Within PBEsol+DMFT, a (110)-oriented AuNiSb surface (F-43m) (4.2 Å thick) is found to have a Sommerfeld coefficient γ of 7.467 mJ/(mol K²).

Ni9SbSn2 (P4/mmm) was studied in PBEsol+DMFT, where its Sommerfeld coefficient γ equals 11.71 mJ/(mol K²).